Calculated properties

[r²SCAN+rVV10] TlCuZnS₂ (space group #119): D_calc = 6.68 g cm⁻³, energy above the lowest-energy combination of other phases = 61 meV per atom, cohesive energy = 3.40 eV/atom